rhombohedral Cl₃CsGe by GGA-PBE → calculated band gap 2.09 eV
C₂ThZn₂ (No. 164) by HSE06+D3 → calculated band gap 1.47 eV